Formula	Space group	System	Method	Result
CsFeO₂	P6₃mc, #186	transition: Curie	r2SCAN linear response	Curie-Weiss temperature from linear response -1585 K; width of the magnon spectrum calculated by linear response 191 meV
Na₂CoN	P4/mmm, #123	-	r2SCAN linear response	Curie-Weiss temperature from linear response -1261 K; magnon velocity from linear response 327.4 km/s; linear-response MFA antiferromagnetic transition temperature T_N 1501 K
Cs₂CrTiCl₆	C2/m, #12	transition: Néel	r2SCAN linear response	Curie-Weiss temperature from linear response -261 K; width of the magnon spectrum calculated by linear response 119 meV
L12 Fe₃Ge	-	transition: Curie	PBE linear response	Curie-Weiss temperature from linear response 1183 K; width of the magnon spectrum calculated by linear response 540 meV
Fe₄AlCr₃O₁₂	R32, #155	-	r2SCAN linear response	Curie-Weiss temperature from linear response -893 K
Ba₃Fe₈Ge₂As₆	Amm2, #38	transition: Néel	r2SCAN linear response	Curie-Weiss temperature from linear response -1522 K; width of the magnon spectrum calculated by linear response 350 meV; magnon velocity from linear response 80.8 km/s
Rb₃Mn₂Cl₇	I4/mmm, #139	-	r2SCAN linear response	Curie-Weiss temperature from linear response -210 K
KFeS2	P21/c	transition: Néel	r2SCAN linear response	Curie-Weiss temperature from linear response -1805 K; width of the magnon spectrum calculated by linear response 218 meV; magnon velocity from linear response 83.1 km/s